When cubic Co$_7$Sn (space group Fm$\bar{3}$m, no. 225) is calculated with PBEsol, the magnetic moment is 1.26 μB/atom.